According to DFT (PBEsol), Co$_8$FeNi (P3m1) has a volume of the unit cell (Z = 1) of 104.1 Å³ and a volume per atom of 10.41 Å³.
According to SevenNet-l3i5 (machine-learned potential), HgBe3S3Te (R3m) has a volume of the unit cell (hexagonal axes) of 492.9 Å³ and a number of formula units Z of 3.
According to MACE-MPA-0 (machine-learned potential), Ni$_2$O$_5$Sr$_3$ (Immm) has a volume of the unit cell of 290.0 Å³ and a number of formula units Z of 2.
At the AM05 level, Ga$_2$STe (P4/mmm) shows a volume of the unit cell of 85.06 Å³ and a number of formula units Z of 1.